Computed values

Crystal; Space group; Method; Result
titanium molybdenum phosphide (TiMoP2); P-3m1; SOGGA; volume of the conventional unit cell (Z = 1) 56.65 Å³
Sc2O2Se; I4/mmm; SevenNet-0 (machine-learned potential); "unit cell volume 149.8 Å³; number of formula units Z 2"
zirconium titanium silicide (ZrTiSi4); F222; MACE-MPA-0 (machine-learned potential); "unit cell volume 366.1 Å³; number of formula units Z 4"
K4Cd4As2BiSb; I4mm; PET-OMat-S (machine-learned potential); "conventional cell volume (Z = 2) 756.5 Å³; volume per atom 31.52 Å³"
Pt2TiSe5Te; Cm; rVV10; cell volume (18 atoms) 433.2 Å³
B2O3; Ia-3; r2SCAN; "conventional cell volume 417.6 Å³; number of formula units Z 8"
sodium rhodium fluoride (NaRhF6); R-3; r2SCAN; unit cell volume (hexagonal axes, 24 atoms) 336.9 Å³
lanthanum titanium oxide (La4Ti3O12); R-3; r2SCAN; "unit-cell volume (hexagonal axes) 702.2 Å³; number of atoms in the cell 57"
cadmium zinc titanium selenide (CdZnTiSe4); I-4; PBEsol; "unit cell volume (14 atoms) 356.8 Å³; volume per atom 25.49 Å³"
Ta3GeC; Cmcm; r2SCAN; "unit cell volume 290.6 Å³; number of formula units Z 4; volume per atom 14.53 Å³"
SnSbO2I; I4mm; revTPSS; volume of the unit cell (Z = 2) 204.1 Å³
ω-Ti; -; LAK; "conventional cell volume 53.68 Å³; number of atoms in the cell 3"
Ca9Sn5 intermetallic; R-3; r2SCAN; "unit cell volume (hexagonal axes) 2696 Å³; number of atoms in the cell 84"
FePbCO2; P4/mmm; vdW-DF-C09; "unit cell volume 58.16 Å³; number of formula units Z 1"
CdMgSr2As2Se; R3m; r²SCANh; "unit cell volume (hexagonal axes, 21 atoms) 564.9 Å³; volume per atom 26.90 Å³"
HgCo3OF6; Cmc21; PBE+U; "unit cell volume 545.2 Å³; number of atoms in the cell 44"